Simulation summary

formula & space group & method & result \\
\hline
orthorhombic BaSi$_{2}$ & - & PET-OMat-S (machine-learned potential) & conventional cell volume 713.9 Å³; number of formula units Z 8; volume per atom 29.74 Å³ \\
Cu3Cl2Br & I4/mmm & PET-OMAD-S (machine-learned potential) & conventional cell volume (Z = 2) 199.2 Å³; volume per atom 16.60 Å³ \\
hexagonal AsPdY & P-6m2, #187 & PET-OMat-S (machine-learned potential) & conventional cell volume (Z = 1) 61.32 Å³ \\
monoclinic Cu$_{8}$NbTaTi$_{2}$ & C2/m, #12 & PBEsol & conventional cell volume (24 atoms) 311.8 Å³ \\
orthorhombic O$_{2}$S & Aea2, #41 & rev-vdW-DF2 & conventional cell volume 213.7 Å³; number of formula units Z 4 \\
rhombohedral InP & R-3m, #166 & GFN1-xTB (tight binding) & conventional cell volume (hexagonal axes, Z = 6) 331.8 Å³ \\
SnGeS2 & Cm & PW91 & conventional cell volume (8 atoms) 184.6 Å³ \\
GeHf3Sn2N8 & Pm & PET-OMat-S+D3(BJ) (machine-learned potential) & conventional cell volume 215.7 Å³; number of formula units Z 1; volume per atom 15.41 Å³ \\
trigonal S$_{5}$Se$_{3}$Sn$_{4}$ & P3m1, #156 & PBE+D3(BJ) & conventional cell volume 283.6 Å³; number of formula units Z 1; volume per atom 23.63 Å³ \\
tetragonal BaO$_{6}$PbTa$_{2}$ & P4/mmm, #123 & MACE-MPA-0 (machine-learned potential) & conventional cell volume (Z = 1) 139.7 Å³; volume per atom 13.97 Å³ \\
LaMoN3 & Cmcm & mBEEF & conventional cell volume 303.4 Å³; number of atoms in the cell 20; volume per atom 15.17 Å³ \\
monoclinic As$_{6}$Sc$_{2}$Sr$_{3}$U & C2/m, #12 & r2SCAN+rVV10 & conventional cell volume (Z = 2) 613.2 Å³ \\
orthorhombic CdHg$_{2}$S$_{2}$Se & Cmc2$_{1}$, #36 & r2SCAN & conventional cell volume (24 atoms) 649.3 Å³; volume per atom 27.05 Å³ \\
zinc blende BeS & F-43m, #216 & r2SCAN+rVV10 & conventional cell volume (Z = 4) 114.7 Å³ \\
trigonal MgO$_{3}$Zn$_{2}$ & P3m1, #156 & rigid-ion Morse (force field) & conventional cell volume 70.82 Å³; number of formula units Z 1 \\
trigonal As$_{2}$KRbZn$_{2}$ & P-3m1, #164 & PET-OMAD-S (machine-learned potential) & conventional cell volume 160.6 Å³; number of formula units Z 1 \\
hexagonal FN$_{4}$SiY$_{3}$ & P6$_{3}$mc, #186 & r2SCAN & conventional cell volume 243.2 Å³; number of atoms in the cell 18 \\
monoclinic As$_{3}$Ga$_{4}$P & Pm, #6 & PBE+D3(BJ) & conventional cell volume 181.6 Å³; number of formula units Z 1 \\
La2GaNiB2N2 & P-4m2 & SevenNet-0 (machine-learned potential) & conventional cell volume 107.0 Å³; number of formula units Z 1; volume per atom 13.38 Å³ \\
monoclinic AgHgMg$_{2}$Zn$_{2}$ & C2/m, #12 & PET-OMat-S (machine-learned potential) & conventional cell volume (Z = 2) 226.9 Å³ \\
monoclinic In$_{3}$SbSe$_{10}$Sn$_{4}$ & Pm, #6 & PET-OMat-S (machine-learned potential) & conventional cell volume 509.1 Å³; number of formula units Z 1 \\
pyrite-type RuSe$_{2}$ & - & PBEsol & conventional cell volume 207.2 Å³; number of formula units Z 4 \\
trigonal AgIrO$_{4}$Zn$_{2}$ & P-3m1, #164 & r2SCAN & conventional cell volume (Z = 1) 100.6 Å³ \\
cubic CsF$_{6}$Rb$_{2}$Rh & Fm-3m, #225 & r2SCAN & conventional cell volume 832.7 Å³; number of atoms in the cell 40; volume per atom 20.82 Å³ \\
trigonal ordered Sc$_{0.5}$Ga$_{0.5}$N & P3m1, #156 & PBEsol & conventional cell volume (4 atoms) 51.15 Å³ \\
monoclinic As$_{2}$Ca$_{2}$NiO$_{8}$ & C2/m, #12 & PBE+U & conventional cell volume 377.0 Å³; number of formula units Z 2 \\
trigonal Mg$_{8}$S$_{4}$SeTe$_{3}$ & P3m1, #156 & PET-OMat-S (machine-learned potential) & conventional cell volume 439.1 Å³; number of formula units Z 1 \\
Mo2HfTaC2N2 & C2/m & PET-MAD-S 1.6 (machine-learned potential) & conventional cell volume 346.2 Å³; number of formula units Z 4; volume per atom 10.82 Å³ \\
cubic AlN & F-43m, #216 & PBE & conventional cell volume 85.16 Å³; number of formula units Z 4 \\
orthorhombic Br$_{5}$FrNa$_{4}$ & Immm, #71 & r2SCAN & conventional cell volume (20 atoms) 647.1 Å³ \\
Mn3GeC & I4/mcm & r2SCAN & conventional cell volume (20 atoms) 232.6 Å³ \\
tetragonal FO$_{2}$Sb & P4$_{2}$/mmc, #131 & PBEsol & conventional cell volume 119.5 Å³; number of atoms in the cell 8; volume per atom 14.94 Å³ \\